Calculations on RaPb2(CO3)2F2 (space group R-3m) with r²SCAN+rVV10 shifted to the HSE06 gap yield a refractive index at long wavelengths of 1.91, an electronic permittivity of 3.65, a refractive index at 589 nm of 1.95, a birefringence at long wavelengths of 0.178, a birefringence at 589 nm of 0.197 and a Abbe number of 32.
With r²SCAN shifted to the HSE06 gap, we obtain for CuAuAl2Se4 (space group I-42m, No. 121) a refractive index at long wavelengths of 2.66, an electronic permittivity of 7.08, a refractive index at 589 nm of 2.85, a birefringence at long wavelengths of 0.052, a birefringence at 589 nm of 0.255 and an onset of direct absorption at 1 per μm of 1.39 eV.
Calculations on Ba5Y8Co4O21 (space group I4/m, No. 87) with r²SCAN+U shifted to the HSE06 gap yield a refractive index at long wavelengths of 2.01, an electronic permittivity of 4.06, a refractive index at 589 nm of 2.06, a birefringence at long wavelengths of 0.029, a birefringence at 589 nm of 0.034 and a Abbe number of 33.
Calculations on Rb2NaAsO4 (space group P2_1/m, No. 11) with r²SCAN shifted to the HSE06 gap yield a refractive index at long wavelengths of 1.61, an electronic permittivity of 2.59, a refractive index at 589 nm of 1.63, a birefringence at long wavelengths of 0.014, a birefringence at 589 nm of 0.015 and a Abbe number of 55.
Calculations on Sr2O(CN2) (space group R-3m, No. 166) with r²SCAN shifted to the HSE06 gap yield a refractive index at long wavelengths of 1.81, an electronic permittivity of 3.29, a refractive index at 589 nm of 1.85, a birefringence at long wavelengths of 0.328, a birefringence at 589 nm of 0.356 and a Abbe number of 33.
With r²SCAN+rVV10 shifted to the HSE06 gap, we obtain for C2H5N4O3PZn (space group P2_1/c, No. 14) a refractive index at long wavelengths of 1.66, an electronic permittivity of 2.75, a refractive index at 589 nm of 1.68, a birefringence at long wavelengths of 0.192, a birefringence at 589 nm of 0.209 and a Abbe number of 40.
Calculations on TiCoBeGa (space group F-43m, No. 216) with r²SCAN shifted to the HSE06 gap yield a refractive index at long wavelengths of 4.85, an electronic permittivity of 23.5, a refractive index at 589 nm of 5.57, an onset of direct absorption at 1 per μm of 1.83 eV, a calculated onset above band gap of 1.06 eV and an onset of direct absorption at 10 per μm of 1.83 eV.
Calculations on Cs5CdNi4F15 (space group P6_3/mmc, No. 194) with r²SCAN+U shifted to the HSE06 gap yield a refractive index at long wavelengths of 1.56, an electronic permittivity of 2.43, a refractive index at 589 nm of 1.57, a birefringence at long wavelengths of 0.009, a birefringence at 589 nm of 0.010 and a Abbe number of 72.
With r²SCAN+rVV10 shifted to the HSE06 gap, we obtain for KTl3In2Br6 (space group C2/m) a refractive index at long wavelengths of 2.19, an electronic permittivity of 4.77, a refractive index at 589 nm of 2.35, a birefringence at long wavelengths of 0.005, a birefringence at 589 nm of 0.010 and an onset of direct absorption at 1 per μm of 2.63 eV.
With r²SCAN shifted to the HSE06 gap, we obtain for ZrSi2O6 (space group C2/c) a refractive index at long wavelengths of 1.70, an electronic permittivity of 2.88, a refractive index at 589 nm of 1.71, a birefringence at long wavelengths of 0.054, a birefringence at 589 nm of 0.058 and a Abbe number of 56.
Calculations on Ce4WO10 (space group I4/m, No. 87) with r²SCAN+U shifted to the HSE06 gap yield a refractive index at long wavelengths of 2.59, an electronic permittivity of 6.71, a refractive index at 589 nm of 2.71, a birefringence at long wavelengths of 0.008, a birefringence at 589 nm of 0.131 and an onset of direct absorption at 1 per μm of 1.53 eV.
With r²SCAN+rVV10 shifted to the HSE06 gap, we obtain for Na3Mn2PaTe6 (space group C2/m, No. 12) a refractive index at long wavelengths of 2.80, an electronic permittivity of 7.85, a refractive index at 589 nm of 4.01, a birefringence at long wavelengths of 0.329, a birefringence at 589 nm of 1.534 and an onset of direct absorption at 1 per μm of 1.98 eV.